monoclinic Fe2O(BO3) (space group P21/c) by r2SCAN+U => magnetic moment 0.00 μB/formula unit
tetragonal Ti2Co4GeAl (space group P4/mmm) by SCAN (remark: another spin order may be lower) => net moment per formula unit 3.03 μB